Calculated properties

We ran r2SCAN+rVV10 on Hf0.56Ta0.27Al0.17O2.05 glass (remark: a learned potential made the glass) and found that its average Born dynamical charge of aluminum is 3.03 e, its average Born dynamical charge of hafnium is 5.03 e, its average Born dynamical charge of oxygen is -2.38 e and its average Born dynamical charge of tantalum is 5.73 e.

We ran r2SCAN+rVV10 on C4H14N2O11S2U (C2/c, no. 15) and found that its V_zz at the N nucleus is -2.47 ×10²¹ V/m², its quadrupole asymmetry parameter for nitrogen is 0.80, its N quadrupolar coupling constant C_Q (absolute value) is 1.22 MHz, its N NQR frequency ν_NQR (highest line) is 1.16 MHz, its V_zz at the U nucleus is 104 ×10²¹ V/m² and its quadrupole asymmetry parameter for uranium is 0.11.

When MgNiO2 (R-3m, no. 166) is calculated with r2SCAN+U, the density is 5.18 g cm⁻³ and the energy above the convex hull of competing phases is 10 meV per atom.

We ran r²SCAN on F on O's site next to Mg on Zr's site in monoclinic ZrO2 (P21/c) (remark: the host may rearrange around F_O–Mg_Zr(+1)) and found that its E_b for (F_O–Mg_Zr)^• formed from F_O^• + Mg_Zr^× (isolated defects minus complex) is 0.47 eV.

We ran r2SCAN+rVV10 on La5Te5S (C2/m, no. 12) and found that its L* (CIELAB colour) is 54, its redness (a*) is -2, its CIELAB yellow-blue coordinate b* is -5 and its CIELAB chroma is 5.

When TiVCo (Amm2, no. 38) is calculated with r²SCAN, the reflectance at a wavelength of 450 nm is 57 %, the reflectance at a wavelength of 550 nm is 59 %, the reflectance at a wavelength of 633 nm is 60 % and the reflectance at a wavelength of 650 nm is 61 %.

We ran r2SCAN+rVV10 on Se0.72Ge0.28 glass (remark: a learned potential made the glass) and found that its density is 4.188 g cm⁻³, its Young's modulus (Y) is 14.617 GPa, its ⟨CN⟩ is 2.563, its average bond length is 2.378 Å and its formation energy is -0.169 eV per atom.

We ran LDA on Ag2HfSO6 (R3, no. 146) (remark: doubtful: it includes the strain energy of another functional's geometry) and found that its formation energy is -1.53 eV per atom.

We ran r²SCAN on Mo4ZnAlC2 (P-6m2, no. 187) and found that its interband part of Im ε(ω) at a photon energy of 3 eV is 16 and its interband part of Im ε(ω) at a photon energy of 5 eV is 7.7.

We ran r²SCAN on KHoBeF6 (P21/m, no. 11) (at 300 K) and found that its upper cut-off frequency enclosing 50% of the integrated spectral thermal conductivity κ(ω) is 57 cm^-1 and its upper cut-off frequency enclosing 90% of the integrated spectral thermal conductivity κ(ω) is 316 cm^-1.

When Ba7B4S13 (C2/c, no. 15) is calculated with r2SCAN+rVV10, the B–S nearest-neighbor distance is 1.81 Å and the Ba–S nearest-neighbor distance is 3.05 Å.

We ran r²SCAN on magnesium germanium nitride (MgGeN2) (Cm, no. 8) (at 600 K) and found that its intragranular κ_lat along the a axis (grain size 100 nm) is 14 W/m-K, its intragrain lattice thermal conductivity along b for a grain size of 100 nm is 23 W/m-K and its lattice thermal conductivity along the c axis within a single 100 nm grain is 12 W/m-K.

When CaZnAs (C2/m) is calculated with r²SCAN, the bulk-to-shear modulus ratio is 1.94, the longitudinal sound velocity is 4.63 km/s, the transverse sound velocity is 2.56 km/s, the average speed of sound is 2.85 km/s, the Debye temperature is 300 K and the minimum lattice thermal conductivity is 0.68 W/m-K.

We ran GGA-PBEsol on the (100) surface of Cs2NbSeCl5 (I4mm, no. 107) (7.3 Å film) and found that its surface energy σ is 0.09 J/m².

We ran vdW-DF-cx on MoSeTe (R3m, no. 160) (-3% biaxial strain in the (0001) plane) and found that its calculated electronic band gap is 0.78 eV.

When the (011) surface of ZnB3O4(OH)3 (P21/c, no. 14) (terminated by H (out of ZnH), with a half-occupied layer of H, O, Zn (out of ZnH) and BO2H beneath, from the bulk band edges) is calculated with HSE06, the surface ionization potential (IP) is 7.92 eV.